Computed values

Ba2Cu2S3 (No. 12) by r2SCAN+rVV10 -> energy above hull 83 meV/atom, cohesive energy 4.57 eV/atom, density 4.65 g/cm³
Rb2CeErSe4 (No. 10) by r2SCAN+rVV10 (remark: 4f levels left out) -> energy above hull 10 meV/atom, density 5.29 g/cm³, net moment without the 4f moments of Er 0.00 μB per formula unit
MgCuAs (No. 186) by DFT-r2SCAN -> energy above hull 45 meV/atom, cohesive energy 3.23 eV/atom, density 5.52 g/cm³
FrK4Br5 (Immm) by r2SCAN+rVV10 -> energy above hull 35 meV/atom, density 3.38 g/cm³, formation energy with spin-orbit coupling -1.945 eV/atom
Na6NpO6 (No. 148) by DFT-r2SCAN -> energy above hull 0.0 meV/atom, cohesive energy 4.35 eV/atom, density 4.35 g/cm³, formation energy with spin-orbit coupling -2.228 eV/atom
BaYON (No. 29) by DFT-r2SCAN -> energy above hull 137 meV/atom, cohesive energy 5.67 eV/atom, density 5.07 g/cm³
C5H3BrOS (P21/c) by r2SCAN+rVV10 -> energy above hull 317 meV/atom, cohesive energy 4.87 eV/atom, density 2.18 g/cm³
Cs3ThI7 (Cm) by r2SCAN+rVV10 -> energy above hull 83 meV/atom, cohesive energy 3.30 eV/atom, density 4.41 g/cm³, formation energy with spin-orbit coupling -1.572 eV/atom
ordered Sr0.5Ca0.5O2 (No. 5) by DFT-r2SCAN -> energy above hull 18 meV/atom, cohesive energy 4.65 eV/atom, density 3.83 g/cm³
BiCmI6 (No. 5) by r2SCAN+rVV10 -> energy above hull 9 meV/atom, cohesive energy 2.94 eV/atom, density 5.79 g/cm³, net moment 7 μB per formula unit, formation energy with spin-orbit coupling -0.957 eV/atom
Rb2LaUSe4 (No. 10) by r2SCAN+rVV10 -> energy above hull 1 meV/atom, cohesive energy 4.69 eV/atom, density 5.45 g/cm³, formation energy with spin-orbit coupling -1.835 eV/atom
C4H12Cu2F4N2O4 (No. 15) by r2SCAN+rVV10 -> energy above hull 156 meV/atom, cohesive energy 4.13 eV/atom, density 2.37 g/cm³
C17H14BFN2O2 (P21) by r2SCAN+rVV10 -> energy above hull 223 meV/atom, cohesive energy 5.28 eV/atom, density 1.46 g/cm³
C18H9BF10N2 (P-1) by r2SCAN+rVV10 -> energy above hull 439 meV/atom, cohesive energy 5.15 eV/atom, density 1.90 g/cm³
alpha-hafnium tetrafluoride by DFT-r2SCAN -> energy above hull 0.0 meV/atom, cohesive energy 6.05 eV/atom, density 7.11 g/cm³, formation energy with spin-orbit coupling -4.071 eV/atom [observed: HfF4 (C2/c): cohesive energy = 5.97 eV per atom (heats of formation); HfF4 (monoclinic, C2/c): density = 7.1 g/cm³ (298 K), formation enthalpy = -1931 kJ/mol]
KBaHgAs (F-43m) by r2SCAN+rVV10 -> energy above hull 40 meV/atom, cohesive energy 2.52 eV/atom, density 5.99 g/cm³, formation energy with spin-orbit coupling -0.779 eV/atom
FrAuNpSe3 (No. 63) by r2SCAN+rVV10 -> energy above hull 0.0 meV/atom, density 8.19 g/cm³, formation energy with spin-orbit coupling -1.273 eV/atom
CsNaAgCl3 (P21/m) by r2SCAN+rVV10 -> energy above hull 49 meV/atom, cohesive energy 3.18 eV/atom, density 3.63 g/cm³
Li2MoO3(TeO3) (No. 14) by DFT-r2SCAN -> energy above hull 10 meV/atom, cohesive energy 4.74 eV/atom, density 4.53 g/cm³, formation energy with spin-orbit coupling -1.927 eV/atom [observed: density = 4.548 g/cm³ (X-ray density, X-ray structure determination)]
MnSbS2Cl (No. 12) by DFT-r2SCAN -> energy above hull 0.0 meV/atom, cohesive energy 3.47 eV/atom, density 4.07 g/cm³, formation energy with spin-orbit coupling -0.870 eV/atom
ordered Cs1.5K0.5AuSb (No. 6) by r2SCAN+rVV10 -> energy above hull 10 meV/atom, cohesive energy 2.66 eV/atom, density 5.72 g/cm³, formation energy with spin-orbit coupling -0.598 eV/atom
ordered RbI0.5Br0.375Cl0.125 (No. 166) by r2SCAN+rVV10 -> energy above hull 10 meV/atom, cohesive energy 3.01 eV/atom, density 3.50 g/cm³, formation energy with spin-orbit coupling -1.867 eV/atom
C4H12B10O4 (No. 2) by r2SCAN+rVV10 -> energy above hull 363 meV/atom, cohesive energy 4.83 eV/atom, density 1.40 g/cm³
VAtO5 (No. 9) by r2SCAN+rVV10 -> energy above hull 39 meV/atom, density 6.02 g/cm³, formation energy with spin-orbit coupling -1.341 eV/atom